Calculated properties

Calculations on Np₂SrF₁₂ in I4/mcm with r²SCAN yield an entropy of lattice vibrations at 50 K of 51 J/(mol K), an entropy of lattice vibrations at 100 K of 144 J/(mol K), an entropy of lattice vibrations at 200 K of 308 J/(mol K), an entropy of lattice vibrations at 298 K of 430 J/(mol K), an entropy of lattice vibrations at 600 K of 672 J/(mol K) and an entropy of lattice vibrations at 1000 K of 858 J/(mol K).
With r²SCAN, we obtain for VKOF₄ in P2₁/c an entropy of lattice vibrations at 50 K of 23.1 J/(mol K), an entropy of lattice vibrations at 100 K of 64.4 J/(mol K), an entropy of lattice vibrations at 200 K of 133.7 J/(mol K), an entropy of lattice vibrations at 298 K of 185.5 J/(mol K), an entropy of lattice vibrations at 600 K of 293.3 J/(mol K) and an entropy of lattice vibrations at 1000 K of 378.7 J/(mol K).
With r²SCAN, we obtain for CuInSeS in R3m an entropy of lattice vibrations at 50 K of 23.6 J/(mol K), an entropy of lattice vibrations at 100 K of 58.8 J/(mol K), an entropy of lattice vibrations at 200 K of 112.8 J/(mol K), an entropy of lattice vibrations at 298 K of 149.6 J/(mol K), an entropy of lattice vibrations at 600 K of 217.2 J/(mol K) and an entropy of lattice vibrations at 1000 K of 267.6 J/(mol K).
Calculations on EuCuAs in P63/mmc with r²SCAN yield an entropy of lattice vibrations at 50 K of 15.6 J/(mol K), an entropy of lattice vibrations at 100 K of 46.5 J/(mol K), an entropy of lattice vibrations at 200 K of 90.6 J/(mol K), an entropy of lattice vibrations at 298 K of 118.8 J/(mol K), an entropy of lattice vibrations at 600 K of 170.1 J/(mol K) and an entropy of lattice vibrations at 1000 K of 208.2 J/(mol K).
With r²SCAN, we obtain for CsBC₃BrF₉ in P2₁3 an entropy of lattice vibrations at 50 K of 84 J/(mol K), an entropy of lattice vibrations at 100 K of 168 J/(mol K), an entropy of lattice vibrations at 200 K of 288 J/(mol K), an entropy of lattice vibrations at 298 K of 378 J/(mol K), an entropy of lattice vibrations at 600 K of 578 J/(mol K) and an entropy of lattice vibrations at 1000 K of 750 J/(mol K).
Measurements on PbS (cubic, Fm-3m) find a standard entropy of 91.3 J/(mol K) (298 K). With r2SCAN+rVV10, we obtain for PbS in Pnma an entropy of lattice vibrations at 50 K of 18.2 J/(mol K), an entropy of lattice vibrations at 100 K of 39.4 J/(mol K), an entropy of lattice vibrations at 200 K of 68.4 J/(mol K), an entropy of lattice vibrations at 298 K of 87.2 J/(mol K), an entropy of lattice vibrations at 600 K of 121.4 J/(mol K) and an entropy of lattice vibrations at 1000 K of 146.8 J/(mol K).
Calculations on Ga5P3Te2S in Pmm2 with r²SCAN yield an entropy of lattice vibrations at 50 K of 41 J/(mol K), an entropy of lattice vibrations at 100 K of 117 J/(mol K), an entropy of lattice vibrations at 200 K of 248 J/(mol K), an entropy of lattice vibrations at 298 K of 342 J/(mol K), an entropy of lattice vibrations at 600 K of 524 J/(mol K) and an entropy of lattice vibrations at 1000 K of 662 J/(mol K).
Calculations on Pb₂O₅Se in C2/m with r²SCAN yield an entropy of lattice vibrations at 50 K of 43.2 J/(mol K), an entropy of lattice vibrations at 100 K of 98.4 J/(mol K), an entropy of lattice vibrations at 200 K of 179.2 J/(mol K), an entropy of lattice vibrations at 298 K of 238.4 J/(mol K), an entropy of lattice vibrations at 600 K of 360.8 J/(mol K) and an entropy of lattice vibrations at 1000 K of 457.6 J/(mol K).